According to DFT (r2SCAN), Al3OF7 (space group C2) has a magnetic moment of 0.00 μB/formula unit.
At the DFT (PBEsol) level, cubic IrNaH3 (space group Pm-3m) shows a total magnetic moment of 0.00 μB per formula unit.